Computed values

CaSn₂F₆ (C2/c), at 300 K by r2SCAN → median heat-carrier MFP 9.3 nm, median vg of heat-carrying phonons 1.7 km s⁻¹, median relaxation time τ of the heat carriers 5.0 ps
Ta₂Ni₃S₈ (Pbam), at 600 K by r2SCAN → median heat-carrier MFP 48 nm, median vg of heat-carrying phonons 2.4 km s⁻¹, median relaxation time τ of the heat carriers 16 ps
alpha-Ge₃N₄, at 600 K by r2SCAN → median heat-carrier MFP 130 nm, median vg of heat-carrying phonons 3.9 km s⁻¹, median relaxation time τ of the heat carriers 27 ps
YTiSi₂O₇ (C2), at 300 K by r2SCAN+U → median heat-carrier MFP 38 nm, median vg of heat-carrying phonons 3.6 km s⁻¹, median relaxation time τ of the heat carriers 8.3 ps
Zn₂SeS (R3m), at 600 K by r2SCAN → median heat-carrier MFP 100 nm, median vg of heat-carrying phonons 2.6 km s⁻¹, median relaxation time τ of the heat carriers 35 ps
AgAl₃As₂Te₂ (P-4m2), at 300 K by r2SCAN+rVV10 → median heat-carrier MFP 16 nm, median vg of heat-carrying phonons 1.7 km s⁻¹, median relaxation time τ of the heat carriers 9.2 ps
Ba₂YAlO₅ (P2₁/c), at 600 K by r2SCAN → median heat-carrier MFP 8.9 nm, median vg of heat-carrying phonons 2.6 km s⁻¹, median relaxation time τ of the heat carriers 3.6 ps
luzonite-type In3GaAs4 (P-43m), at 600 K by r2SCAN+rVV10 → median heat-carrier MFP 120 nm, median vg of heat-carrying phonons 2.3 km s⁻¹, median relaxation time τ of the heat carriers 53 ps
half-Heusler ZrPdPb, at 600 K by r2SCAN → median heat-carrier MFP 49 nm, median vg of heat-carrying phonons 2.1 km s⁻¹, median relaxation time τ of the heat carriers 16 ps
PdTiTeO₆ (P-31c), at 600 K by r2SCAN → median heat-carrier MFP 23 nm, median vg of heat-carrying phonons 2.9 km s⁻¹, median relaxation time τ of the heat carriers 7.2 ps
Ga₂GeO₄ (Ama2), at 300 K by r2SCAN → median heat-carrier MFP 45 nm, median vg of heat-carrying phonons 2.5 km s⁻¹, median relaxation time τ of the heat carriers 16 ps
MnV₂Se₄S₂ (R3m), at 600 K by r2SCAN+rVV10 → median heat-carrier MFP 31 nm, median vg of heat-carrying phonons 2.7 km s⁻¹, median relaxation time τ of the heat carriers 9.0 ps
double perovskite Sr₂AlTaO₆ (Fm-3m), at 300 K by r2SCAN → median heat-carrier MFP 6.7 nm, median vg of heat-carrying phonons 3.7 km s⁻¹, median relaxation time τ of the heat carriers 2.4 ps
Mn₃Pd₅ (Cmmm), at 600 K by r2SCAN → median heat-carrier MFP 5.9 nm, median vg of heat-carrying phonons 2.4 km s⁻¹, median relaxation time τ of the heat carriers 2.3 ps
ZnWN2 (P63/mmc), at 600 K by r2SCAN → median heat-carrier MFP 7.7 nm, median vg of heat-carrying phonons 2.8 km s⁻¹, median relaxation time τ of the heat carriers 2.6 ps
PtBe5 (F-43m), at 600 K by r2SCAN → median heat-carrier MFP 21 nm, median vg of heat-carrying phonons 3.4 km s⁻¹, median relaxation time τ of the heat carriers 7.7 ps
Mg₂Al₂Se₃S₂ (P-3m1), at 300 K by r2SCAN+rVV10 → median heat-carrier MFP 38 nm, median vg of heat-carrying phonons 2.6 km s⁻¹, median relaxation time τ of the heat carriers 15 ps
LiZnPS4 (I-4), at 300 K by r2SCAN → median heat-carrier MFP 59 nm, median vg of heat-carrying phonons 2.5 km s⁻¹, median relaxation time τ of the heat carriers 21 ps
Ga₈As₇P (F-43m), at 300 K by r2SCAN → median heat-carrier MFP 320 nm, median vg of heat-carrying phonons 2.6 km s⁻¹, median relaxation time τ of the heat carriers 110 ps
MgCrF₆ (R-3), at 600 K by r2SCAN+U → median heat-carrier MFP 7.1 nm, median vg of heat-carrying phonons 3.0 km s⁻¹, median relaxation time τ of the heat carriers 2.1 ps
perovskite CaNbO₃, at 300 K by r2SCAN → median heat-carrier MFP 23 nm, median vg of heat-carrying phonons 3.6 km s⁻¹, median relaxation time τ of the heat carriers 5.5 ps
wurtz-stannite Cu₂CdSnS₄, at 300 K by r2SCAN → median heat-carrier MFP 140 nm, median vg of heat-carrying phonons 2.1 km s⁻¹, median relaxation time τ of the heat carriers 62 ps
GaSiTe (R-3m), at 300 K by r2SCAN+rVV10 → median heat-carrier MFP 150 nm, median vg of heat-carrying phonons 2.1 km s⁻¹, median relaxation time τ of the heat carriers 80 ps
Sr₂CoO₂Cl₂ (I4/mmm), at 600 K by r2SCAN+U → median heat-carrier MFP 7.7 nm, median vg of heat-carrying phonons 2.9 km s⁻¹, median relaxation time τ of the heat carriers 2.8 ps
Y2O2(CN2) (P63/mmc), at 300 K by r2SCAN → median heat-carrier MFP 22 nm, median vg of heat-carrying phonons 3.4 km s⁻¹, median relaxation time τ of the heat carriers 6.1 ps
FeSnF₆ (P-1), at 300 K by r2SCAN+U → median heat-carrier MFP 11 nm, median vg of heat-carrying phonons 2.6 km s⁻¹, median relaxation time τ of the heat carriers 4.2 ps
Al4SbAs3 (P-43m), at 600 K by r2SCAN+rVV10 → median heat-carrier MFP 170 nm, median vg of heat-carrying phonons 2.8 km s⁻¹, median relaxation time τ of the heat carriers 58 ps
Ca2AgRuO6 (R3), at 600 K by r2SCAN → median heat-carrier MFP 9.9 nm, median vg of heat-carrying phonons 2.7 km s⁻¹, median relaxation time τ of the heat carriers 3.0 ps
CaBe₂As₂ (P-3m1), at 600 K by r2SCAN → median heat-carrier MFP 21 nm, median vg of heat-carrying phonons 3.0 km s⁻¹, median relaxation time τ of the heat carriers 7.2 ps
BiCdO₃ (R3), at 300 K by r2SCAN → median heat-carrier MFP 44 nm, median vg of heat-carrying phonons 2.0 km s⁻¹, median relaxation time τ of the heat carriers 17 ps
PtSeS (C2/m), at 300 K by r2SCAN+rVV10 → median heat-carrier MFP 210 nm, median vg of heat-carrying phonons 2.6 km s⁻¹, median relaxation time τ of the heat carriers 61 ps
MnTe2S6 (C2/m), at 600 K by r2SCAN+rVV10 → median heat-carrier MFP 10 nm, median vg of heat-carrying phonons 2.4 km s⁻¹, median relaxation time τ of the heat carriers 3.7 ps